Computed values

formula  symmetry  functional  atomic volume [Å³/atom]
Sc4Ge7Cl  Cmcm  r²SCAN+rVV10  18.4